Simulation summary

barium tellurite in R3m, rhombohedral was studied in r2SCAN, where its magnetic moment equals 0.0 μB/atom.